{"compound": "tetragonal sodium thallium silver sulfide (NaTl5Ag4S10)", "space_group": "I-4, tetragonal", "method": "r2SCAN+rVV10", "density [g/cm³]": 5.81, "energy above competing phases [meV/atom]": 27, "cohesive energy [eV/atom]": 3.11}
{"compound": "orthorhombic Sc2Te2Se", "space_group": "Immm, orthorhombic", "method": "r2SCAN+rVV10", "density [g/cm³]": 5.11, "energy above competing phases [meV/atom]": 49, "cohesive energy [eV/atom]": 4.80, "states at Fermi level [per eV per atom]": 0.02}
{"compound": "VRuPdAu", "space_group": "Pmmm", "method": "r2SCAN meta-GGA", "remark": "doubtful", "density [g/cm³]": 12.71, "mean distance to the nearest neighbour [Å]": 2.695, "lattice constant a [Å]": 3.782, "lattice constant b [Å]": 3.840, "lattice constant c [Å]": 4.098, "mean distance from the Pd site to its 12 nearest neighbours [Å]": 2.764}
{"compound": "hexagonal Ge2MoN4", "space_group": "P63/mmc, hexagonal", "method": "r2SCAN meta-GGA", "density [g/cm³]": 6.15, "energy above competing phases [meV/atom]": -51, "cohesive energy [eV/atom]": 5.00}
{"compound": "cubic intermetallic Mn2CoIn", "space_group": "F-43m, cubic", "system": "+1.2% biaxial strain parallel to (001)", "method": "DFT (PBEsol)", "remark": "doubtful", "density [g/cm³]": 8.806, "mean distance to the nearest neighbour [Å]": 2.590, "shortest distance from Mn to its first shell of neighbours [Å]": 2.590, "longest distance from Mn to its first shell of neighbours [Å]": 2.590, "strain normal to the (001) plane [%]": -1.479}
{"compound": "CaMg6Al", "space_group": "Amm2", "method": "r2SCAN meta-GGA", "remark": "elastically unstable", "density [g/cm³]": 1.87}
{"compound": "cubic Tb2Sn2O7 (terbium tin oxide)", "space_group": "Fd-3m, cubic", "method": "r2SCAN meta-GGA", "density [g/cm³]": 7.84, "energy above competing phases [meV/atom]": -80}
{"compound": "tetragonal intermetallic WFe2Ni", "space_group": "P4/mmm, tetragonal", "method": "r2SCAN meta-GGA", "density [g/cm³]": 12.4}